First-principles data

1. BaYb2NiO5 (Immm, orthorhombic): hybrid DFT (HSE06) maximum absolute local magnetic moment on Ni (atomic-sphere integration) 1.62 μ_B, maximum absolute local magnetic moment on Yb (atomic-sphere integration) 0.98 μ_B
2. CaAlTaO5 (C2/c): DFT (r2SCAN) εs 27.3